Computed values

Crystal	Symmetry	Functional	Remark	ω_max(Γ) [cm⁻¹]
TaGaO2	R-3m, #166	MACE-MPA-0 (machine-learned potential)	without LO-TO splitting	455